First-principles data

crystal & space group & case & functional & remark & result \\
\hline
C$_{10}$H$_{22}$I$_2$N$_{10}$NiS$_2$ & P$\bar{1}$, No. 2 & - & r2SCAN+rVV10 & - & mean Bader basin volume (Ni) 9.1 Å³; mean Bader basin volume (C) 10.1 Å³; mean Bader basin volume (N) 12.5 Å³; mean Bader basin volume (H) 5.3 Å³; mean Bader basin volume (S) 24.4 Å³; mean Bader basin volume (I) 56.1 Å³ \\
BiCuO3 & Pnma & - & r²SCAN & - & shear modulus 34.3 GPa; Young's modulus 81.9 GPa; Poisson ratio 0.19; density 7.38 g/cm³; hydrostatic bulk modulus 42.9 GPa; universal anisotropy index 1.9 \\
C$_2$F$_6$Hg$_2$O$_6$S$_2$ & P$\bar{1}$, No. 2 & pressure: 1.5 GPa & HSE06+D3(BJ) & - & calculated band gap 5.0 eV \\
F$_6$LiTlZr & P$\bar{3}$1c, No. 163 & - & r²SCAN & - & r2SCAN gap without the coupling 5.89 eV \\
Hf$_3$NiSn$_2$Zr$_3$ & P$\bar{6}$2m, No. 189 & - & r²SCAN & - & permittivity at 633 nm (ε1) 0.70; permittivity at 633 nm (ε2) 18 \\
melilite-type Ba$_2$FeGe$_2$O$_7$ & - & - & r2SCAN+U and HSE06 & - & elastic constant (C11) 128 GPa; elastic constant (C12) 69.3 GPa; elastic constant (C13) 55.6 GPa; elastic constant (C33) 113 GPa; elastic constant (C44) 30.9 GPa; elastic constant (C66) 39.0 GPa \\
CaBaGeS4(10-1) & P21/m & Ca termination above 3 S & r2SCAN+rVV10 & - & outer atoms move out from slab middle (Ca) -0.32 Å \\
Ni$_9$SbSn$_2$ & P4/mmm, No. 123 & Fe$_{\mathrm{Ni}}$ (site 4 of 4), substituted fraction x = 1/36 & PBEsol & - & density of states within about 0.4 eV of the Fermi level 0.661 states/eV per atom; spin polarisation near the Fermi level -5.94 %; net spin moment of the cell 1.384 μB; largest spin moment on one atom 2.026 μB \\
Ge$_5$Si$_3$ & P$\bar{4}$m2, No. 115 & neutral Si$_{\mathrm{Ge}}$ (site 1 of 3), 32-atom supercell, Ge-rich conditions & r²SCAN & - & formation energy 0.0 eV \\
Hg$_3$SeTe$_3$Zn & Cm, No. 8 & - & PBEsol & - & shear modulus (Hill average) 15.54 GPa; Young's modulus (Hill average) 41.83 GPa; Poisson's ratio (Hill average) 0.346; longitudinal speed of sound in a polycrystal 2.966 km/s; transverse speed of sound in a polycrystal 1.440 km/s; elastic Debye temperature 152.9 K \\
CsLiPu2S4 & Cmcm & - & r2SCAN+rVV10 & - & distance to the next valence band of its spin 0.23 eV \\
CNSb$_2$Ti$_4$ & P$\bar{3}$m1, No. 164 & - & r²SCAN & - & mean Bader charge (Ti) 1.48 e; mean Bader charge (C) -2.10 e; mean Bader charge (Sb) -0.94 e; mean Bader charge (N) -1.93 e \\
CaO$_{10}$P$_2$Ti$_2$ & Fdd2, No. 43 & - & r²SCAN & - & bulk modulus 121 GPa \\
AgGeSr$_2$ & Fm$\bar{3}$m, No. 225 & - & r²SCAN & - & interband ε2 (0.5 eV) 30; interband ε2 (0.75 eV) 15; interband ε2 (1 eV) 7.6; interband ε2 (1.25 eV) 8.6; interband ε2 (1.5 eV) 9.9; interband ε2 (2 eV) 15 \\
HfTiZn & P4/nmm, No. 129 & - & PET-OMAD-S (machine-learned potential) & - & lowest optical phonon at the zone centre (negative if imaginary) 60.04 cm⁻¹ \\
2H-Te$_2$W & - & - & r²SCAN & - & Frohlich mass (hole) 0.50 m_e; Frohlich mass (electron) 0.45 m_e \\
NbSn$_5$ & Pmma, No. 51 & - & r²SCAN & - & plasma frequency 3.06 eV; rms Fermi velocity 4.55 ×10⁵ m/s; resistivity times mean free path 26.1 ×10⁻¹⁶ Ω m²; lowest plasma frequency 2.90 eV; highest plasma frequency 3.33 eV; resistivity times mean free path along best axis 21.3 ×10⁻¹⁶ Ω m² \\
amorphous Zr72Ti18N10 & - & - & r²SCAN & a learned potential made the glass; some cells are partly ordered; this method failed its lab check & total thermal conductivity at 300 K 4.73 W/(m K); electronic thermal conductivity at 300 K 4.17 W/(m K); vibrational thermal conductivity at 300 K 0.55 W/(m K) \\
Ca$_2$Se$_3$Sr & P$\bar{3}$m1, No. 164 & - & r2SCAN+rVV10 & - & isochoric specific heat at 298 K 0.354 J/(g K) \\
NbPd$_2$Ti & P4/mmm, No. 123 & - & r²SCAN & - & mean Bader charge (Ti) 1.27 e; mean Bader charge (Nb) 0.89 e; mean Bader charge (Pd) -1.08 e \\
aktashite (As$_4$Cu$_6$Hg$_3$S$_{12}$) & - & Ge$_{\mathrm{As}}$, at (0, 0, 0.31) on Wyckoff site 3a, growth optimized to form this defect & r2SCAN with HSE06 band edges & - & formation energy with Fermi level at valence band top (charge 0) 1.05 eV; formation energy with Fermi level at valence band top (charge -1) 1.09 eV \\
CaLu$_2$O$_4$ & Pnma, No. 62 & - & r²SCAN & - & electronic permittivity by r2SCAN 3.99 \\
Pt3GaB & Cmcm & - & r²SCAN & - & calculated band gap 0.0 eV \\
BaSrAg & I4mm & - & HISS & - & volume 43 Å³ per atom \\
BrCl & Cmcm, No. 63 & free carriers (electrons) & HSE06+SOC & - & Seebeck coefficient at 600 K (doping 1e+18 per cm³) -802 μV/K; Seebeck coefficient at 600 K (doping 1e+19 per cm³) -603 μV/K; Seebeck coefficient at 600 K (doping 1e+20 per cm³) -406 μV/K; Seebeck coefficient at 600 K (doping 1e+21 per cm³) -220 μV/K \\
cubic AsB & - & B$_{\mathrm{As}}$ & r2SCAN with HSE06 band edges & further charges may be stable & unpaired electrons (charge 0) 0.00; unpaired electrons (charge -1) 1; unpaired electrons (charge -2) 0.00 \\
CN$_4$Nb$_5$ & R$\bar{3}$m, No. 166 & - & LDA & doubtful & density of states within about 0.2 eV of the Fermi level 0.466 states/eV per atom \\
AsMg$_3$P & P2$_1$/m, No. 11 & - & r2SCAN+rVV10 & - & volume 24 Å³ per atom \\
CaP$_2$Zn$_2$ & P$\bar{3}$m1, No. 164 & - & r²SCAN & - & strongest Raman line 92 cm-1; strongest Raman line percent of area 64; strongest Raman line efficiency 1700 ×10⁻⁹ per cm per sr; total Raman efficiency 2600 ×10⁻⁹ per cm per sr; mean electronic permittivity 9.64 \\
P4/mmm TiAlN2(001) [rock salt (100)] on I-42d CuBS2(101) & - & - & r2SCAN+rVV10 & this method failed a lab check: work of separation & work of separation 1.46 J/m² \\
Cl$_6$MgPuRb & P$\bar{3}$1c, No. 163 & - & r2SCAN+U & - & magnetic moment 0.6 μB per atom \\
Cd$_2$ClF$_3$ & Cmcm, No. 63 & - & r²SCAN & - & electron density of states mass 0.40 m_e; effective density of conduction states at 300 K 6.3e+18 per cm³; distance to the next conduction band 2.94 eV; hole mass 2.5 m_e; hole density of states mass 4.3 m_e; effective density of valence states at 300 K 2.3e+20 per cm³ \\